Simulation summary

* CrB3C in Pmn21: r2SCAN meta-GGA net magnetic moment 0.00 μB/formula unit
* α-CrO(OH) in R3m, No. 160: r2SCAN+U+rVV10 total spin moment per formula unit 0.00 μB
* Ti9S28 in P321, No. 150: r2SCAN+rVV10 total spin moment 0.00 μB per formula unit
* Gd2Mg3Si3O12 in I41/acd, No. 142: r2SCAN meta-GGA (remark: the magnetic order is undecided) net moment per formula unit 0.00 μB
* UHg2 in P6/mmm: MS-B86bl (remark: other calculations of this phase find no net moment) total magnetic moment per formula unit 3.31 μB
* LaFeO3 in P4mm: HSE06 hybrid DFT magnetic moment 0.00 μB per formula unit
* CsRb2Fe2F7 in I4/mmm, No. 139: PBE+U magnetic moment 0.00 μB per formula unit
* Ce3Ga3Ge2O10S3 in P-62c: LAK magnetic moment per formula unit 3.00 μB
* marcasite FeTe2 in Pnnm, No. 58: rVV10 magnetic moment 0.00 μB per formula unit
* geikielite (MgTiO3) in R-3: r2SCAN+U net magnetic moment 0.00 μB/formula unit
* Bi8Te3 in R-3m, No. 166: HSE06 hybrid DFT magnetic moment 0.00 μB per formula unit
* Ru3Ga in P63/mmc, No. 194: DFT (PBE) magnetic moment 0.75 μB per formula unit